First-principles data

r2SCAN gives Ti₂Ge (titanium germanide) (I4/mmm) a mean atomic volume of 16.3 Å³ per atom.

r2SCAN+rVV10 gives TlInGa₂Br₈ (thallium indium gallium bromide) (I4̄m2) a calculated bandgap of 2.84 eV.

r2SCAN+rVV10 predicts that RbTlNpTe₃ (rubidium thallium neptunium telluride) (P2₁/m) has an EFG V_zz (Rb) of -1.98 ×10²¹ V/m², an asymmetry parameter of the electric field gradient at Rb of 0.04, a Rb quadrupolar coupling constant C_Q (absolute value) of 6.41 MHz, a frequency of the uppermost Rb NQR line of 3.20 MHz, an EFG V_zz (Tl) of 8.70 ×10²¹ V/m² and an asymmetry parameter of the electric field gradient at Tl of 0.19.

r2SCAN+SOC gives Mo2CrRh9 (P4/mmm) a m_L(Mo) with spins along the c direction of -0.011 μB and an orbital magnetic moment of molybdenum with spins along the a axis of -0.008 μB.

r2SCAN+U gives U₃O₆S₂ (Amm2) a b-axis hole effective mass of 0.31 mₑ, a hole mass parallel to the c-axis of 0.66 mₑ and a hole effective mass along the a axis of 4.1 mₑ.

r2SCAN+rVV10 gives Cs₂BaNp₂S₇ (cesium barium neptunium sulfide) (I4/mmm) a formation energy relative to the convex hull of 70 meV atom⁻¹, an energy of cohesion of 4.64 eV/atom, a ρ of 4.95 g/cm³ and a ΔH_f (incl. SOC) of -1.703 eV/atom.

HSE06 gives Zn substituting for Ga in gallium antimonide (remark: shallow levels aren't counted) a charge state with the lowest formation energy at every E_F in the gap of -1 e.

LDA gives KGaGeSeS₃ (P1) an electron effective mass m* of 0.48 mₑ.

r2SCAN+U gives Sr₂Pb₂CuFeO₆ (Pmc2₁) a formation energy relative to the convex hull of 10 meV atom⁻¹, a ρ of 7.13 g/cm³ and a ΔH_f (incl. SOC) of -1.897 eV/atom.

r2SCAN+U predicts that Cu₂FeAsO₆ (P1) has a shear modulus G of 67.0 GPa, an E-modulus of 179 GPa, a Poisson ratio (ν) of 0.33, a ρ of 5.97 g/cm³, a B of 171 GPa and an elastic anisotropy index Aᵁ of 0.82.

r2SCAN+rVV10 gives BaYAuTe₃ (barium yttrium gold telluride) (P2₁/m) a stiffness matrix element C11 of 44.2 GPa, a stiffness matrix element C12 of 26.0 GPa, a stiffness matrix element C13 of 31.7 GPa, a stiffness matrix element C22 of 81.4 GPa, a stiffness matrix element C23 of 25.3 GPa and a stiffness matrix element C33 of 62.8 GPa.

r2SCAN gives CaNiSb (Pnma) a bulk modulus K of 77 GPa.

HSE06 gives In₂Al₂PAs₃ (P4̄m2) a mean atomic volume of 24.9 Å³ per atom.

r2SCAN+SOC gives electrons in BaCO3 (Pmmn) a (S²σ/τ)_max at T = 300 K of 42 ×10¹⁰ W/(m K² s), a (S²σ/τ)_max at T = 600 K of 67 ×10¹⁰ W/(m K² s) and a (S²σ/τ)_max at T = 900 K of 76 ×10¹⁰ W/(m K² s).

r2SCAN+rVV10 predicts that Y₂S (yttrium sulfide) (P4/nmm) has a shear modulus G of 45.4 GPa, an E-modulus of 112 GPa, a Poisson ratio (ν) of 0.23, a ρ of 4.54 g/cm³, a B of 69.3 GPa and an elastic anisotropy index Aᵁ of 0.43.

HSE06 gives Ag₂Au₃F₆ (silver gold fluoride) (R3̄c) a calculated bandgap of 0.00 eV.